Calculated properties

We ran r2SCAN+rVV10 on CrBrCl2 (C2/m, No. 12) and found that its conventional cell volume (16 atoms) is 377.4 Å³. We ran MACE-MPA-0 (machine-learned potential) on K2SeSO5 (P1) and found that its unit cell volume is 190.1 Å³, its number of formula units Z is 1 and its volume per atom is 21.12 Å³. We ran DFT (r2SCAN) on NbMoN2 (P63/mmc, No. 194) and found that its unit cell volume (Z = 2) is 83.36 Å³. When MoIr (P-3m1, No. 164) is calculated with SevenNet-l3i5 (machine-learned potential), the conventional cell volume is 123.3 Å³ and the number of atoms in the cell is 8. When In3GaP2Sb2 (Cm, No. 8) is calculated with DFT (LDA), the cell volume (16 atoms) is 441.8 Å³. When Ta3Fe (P4/mmm) is calculated with SOGGA, the unit cell volume (Z = 1) is 62.86 Å³ and the volume per atom is 15.71 Å³. When V5Si (Cmmm, No. 65) is calculated with DFT (r2SCAN), the volume of the unit cell (12 atoms) is 156.2 Å³. We ran DFT (r2SCAN) on Mg2Si (Pnma) and found that its unit cell volume (12 atoms) is 234.6 Å³. When Cu6ZnAl (P-6m2, No. 187) is calculated with DFT (r2SCAN), the cell volume V is 95.83 Å³ and the number of atoms in the cell is 8. When ZrTaGe2 (R-3m) is calculated with DFT (PBE), the unit cell volume (hexagonal axes, Z = 3) is 232.2 Å³ and the volume per atom is 19.35 Å³. We ran DFT (PBEsol) on Ag3ReF7 (Cm) and found that its volume of the unit cell (Z = 2) is 327.1 Å³. When In2Ga2AlP5 (R3m, No. 160) is calculated with PET-OMat-S (machine-learned potential), the unit-cell volume (hexagonal axes) is 691.1 Å³ and the number of formula units Z is 3.